GaAlP2 (No. 156) by PET-OMat-S (machine-learned potential) → volume of the unit cell (4 atoms) 83.59 Å³, volume per atom 20.90 Å³
ZrTi3Si2Ge2 (No. 25) by BLYP → volume of the unit cell 140.2 Å³, number of atoms in the cell 8